DFT-PBE predicts that Ba2OTe2 in Immm has a magnetic moment per formula unit of 0.00 μB.
DFT-PBEsol gives TaCo$_4$Al$_3$ in I4/mmm a magnetic moment per formula unit of 2.06 μB.
DFT-HSE06 gives BaEuRu$_2$Ir$_2$Ge$_4$ in C222 (remark: another spin order may be lower) a magnetic moment per formula unit of 7.04 μB.
DFT-r2SCAN predicts that Rb$_6$AlSb$_3$ in P2$_1$/m has a magnetic moment per formula unit of 0.00 μB.
DFT-r2SCAN gives Sc$_2$Si$_3$ in P6/mmm a magnetic moment per formula unit of 0.00 μB.
DFT-PBE gives Ru$_7$B$_3$ in P6$_3$mc a magnetic moment per formula unit of 0.00 μB.
PBEsol+SOC predicts that Cr$_2$TaZrC$_4$ in P2/m (remark: not the ground state) has a magnetic moment per formula unit of 3.51 μB.
DFT-r2SCAN gives LaNiCu$_4$ in P$\bar{6}$m2 a magnetic moment per formula unit of 0.00 μB.
DFT-r2SCAN gives LiNi$_3$ in Pm$\bar{3}$m a magnetic moment per formula unit of 1.63 μB.
r2SCAN+rVV10 predicts that CrHfTiO$_7$ in Pbcm has a magnetic moment per formula unit of 0.00 μB.
r2SCAN+U predicts that Rb2FeSbF6 in I4/mmm has a magnetic moment per formula unit of 0.00 μB.
r2SCAN+U predicts that Li$_9$Cr$_2$F$_{15}$ in Cm (remark: the magnetic order is undecided) has a magnetic moment per formula unit of 6.00 μB.